{"formula": "AgGa2SbS2", "sg": "No. 36", "xc": "TASK", "calculated band gap [eV]": 0.6}
{"formula": "BaCaZnAs2", "sg": "No. 36", "xc": "WC", "calculated band gap [eV]": 0.5}